DFT results

GeNb$_2$O$_6$ (C2/c) / an independent-particle absorption spectrum (r2SCAN, shifted to G0W0's gap) (remark: by direct transitions alone, 0.06 eV above the indirect gap) / E(α = 1 μm⁻¹) 3.31 eV